Simulation summary

Crystal	Space group	System	Method	Remark	Result
theta-Al2O3	C2/m	Hf on Al's site next to interstitial H	hybrid DFT (HSE06)	shallow levels aren't counted	highest thermodynamically stable charge state 2 e; most negative stable charge state -2 e
4H-SiC	P63mc	C on Si's site next to Cl on C's site	hybrid DFT (HSE06)	C_Si–Cl_C can rearrange into a lower defect; shallow levels aren't counted	highest thermodynamically stable charge state 3 e
wurtzite GaN	P63mc	Sn on Ga's site next to a vacancy of Ga	hybrid DFT (HSE06)	shallow levels aren't counted	highest thermodynamically stable charge state 1 e; most negative stable charge state -2 e